First-principles data

Crystal; Symmetry; System; Functional; Remark; Result
orthorhombic AlYC; Cmcm; -; r2SCAN meta-GGA; -; "plasma energy ħω_p 2.8 eV; Fermi-surface rms of the electron group velocity 0.63 ×10⁶ m/s; Fermi-level density of states g(E_F) summed over spin 0.12 per eV per atom; electron–phonon coupling constant λ 0.18; electron-phonon coupling parameter for transport 0.18; phonon energy at which the cumulative transport electron-phonon coupling reaches half its total 33 meV"
cubic CoFeTaHf; F-43m; -; r2SCAN meta-GGA; -; "Drude plasma energy ħΩ_p 3.98 eV; rms band velocity at the Fermi level 4.13 ×10⁵ m/s; product of electrical resistivity ρ and carrier mean free path λ 13.5 ×10⁻¹⁶ Ω m²; transport spin polarization 47 %"
orthorhombic Mg2AgF5; Cmcm; -; r2SCAN meta-GGA; -; "Ag-projected mean phonon frequency 87 cm-1; Mg-projected mean phonon frequency 341 cm-1; F-projected mean phonon frequency 290 cm-1"
NaAgPtF6; P312; -; PET-MAD-S 1.6+D3(BJ) (machine-learned potential); -; lowest q = 0 optical phonon frequency ν_opt (minus sign if imaginary) -44.47 cm-1
orthorhombic InZn5Ni6; Immm; -; r2SCAN meta-GGA; -; formation enthalpy -0.21 eV per atom
orthorhombic Al5Ru6P; Immm; neutral Al on the Ru site (Al_Ru) (next to 6 Al, 2 P and 6 Ru), 24-atom simulation cell, with respect to the elemental phases; optB88-vdW; doubtful: it includes the strain energy of another functional's geometry; formation enthalpy 0.09 eV
triclinic Ni2Mn3SbP6O24; P1; -; r2SCAN+U; -; "V_zz at the Sb nucleus -2.23 ×10²¹ V/m²; Sb quadrupolar asymmetry parameter η_Q 0.95; Sb quadrupolar coupling constant C_Q (absolute value) 29.3 MHz; highest nuclear quadrupole resonance frequency of antimony 7.81 MHz"
orthorhombic UNiPb2S5; Cmc21; -; HSE06 hybrid DFT; -; computed band-gap energy 0.93 eV
CeNbO4Cl; C2/m; -; HSE06 hybrid DFT; -; computed band-gap energy 2.74 eV
Mn3CoB4; Pm; (001) surface, ending in Mn over B; r2SCAN meta-GGA; -; E_vac − E_F 3.39 eV
trigonal gallium(II) sulfide; P-3c1; -; rev-vdW-DF2; -; "barrier height for layer gliding 0.31 meV/Å^2; energy barrier for interlayer sliding at the more resistant gap if two exist 0.31 meV/Å^2"
tetragonal InNiLa2C; P4/mmm; -; DFT (PBEsol); -; lowest q = 0 optical phonon frequency ν_opt (minus sign if imaginary) 18.53 cm-1